Task: estimate the GGA-PBEsol result for B2 FeRh.
Answer: total magnetic moment 4.23 μB/formula unit

Q: What does r2SCAN+U give for monoclinic Y<sub>11</sub>W<sub>12</sub>SbO<sub>48</sub> (Cm)?
A: The total magnetic moment is 0.00 μB/formula unit.